- AsIn4K4P3 [P1, triclinic]: PET-MAD-S 1.6+D3(BJ) (machine-learned potential) unit-cell volume 347.3 Å³, number of formula units Z 1, volume per atom 28.94 Å³
- AgCd2AlSe4 (silver cadmium aluminum selenide) [I-42m, tetragonal]: r²SCAN+rVV10 unit-cell volume 420.6 Å³, number of atoms in the cell 16